{"compound": "hexagonal Hf4SnC2S", "space_group": "P-6m2, no. 187", "method": "r2SCAN", "volume [Å³ per atom]": 16.1}
{"compound": "orthorhombic C4H6MnO5", "space_group": "Pna21, no. 33", "method": "r2SCAN+U+rVV10 shifted to the HSE06 gap", "onset of direct absorption at 1 per μm [eV]": 5.12, "theoretical onset above band gap [eV]": 0.25, "onset of direct absorption at 10 per μm [eV]": 6.71, "direct absorption at 589 nm [per μm]": 0.00, "efficiency of an ideal solar cell 0.5 μm thick by direct absorption [%]": 0.0}